Calculated properties

According to r2SCAN meta-GGA, orthorhombic Ca₂Pd₄Ga₃ in Cmce, #64 has an unscreened free-carrier plasma energy ħω_p of 3.64 eV, a lowest principal unscreened plasma frequency of 3.27 eV, an energy of the lowest plasmon mode of 12.23 eV, a localised surface plasmon Q factor (−ε1/ε2) for 633 nm light of 0.65, an opaque-surface solar absorptance α_sol of 34 % and a visible transmittance T_vis at a film thickness of 10 nm of 35 %. At the r2SCAN shifted to the HSE06 gap level, Gd2ZnPo2O6(SO4)2 in P-1 shows a principal index of refraction at λ = 589 nm with vibration direction 27° from c of 1.85, a real part of the refractive index at 589 nm with the electric field 51° off the a axis of 1.90 and a real part of the refractive index at 589 nm with the electric field 39° off the a axis of 1.94. At the r2SCAN+rVV10 level, La6BiSe5 in C2/m (remark: metallic, and in good metals electrons carry most of the heat) shows a bulk modulus divided by modulus of rigidity of 1.98, a longitudinal wave velocity of 4.18 km s⁻¹, a transverse acoustic velocity of 2.30 km s⁻¹, a Debye-averaged speed of sound of 2.56 km s⁻¹, a T_Debye of 247 K and a theoretical minimum κL of 0.51 W/mK. At the r2SCAN meta-GGA level, tetragonal Pd₅AuZn₄ in P4/mmm, #123 shows an ε2^inter(3 eV) of 9.2 and an ε2^inter(5 eV) of 6.2.